First-principles data

SbSeBr in P6_3mc, #186 by DSH → calculated Eg (direct) 1.635 eV
Cl in Cmce by GW (G0W0@HSE06) → calculated Eg (direct) 7.062 eV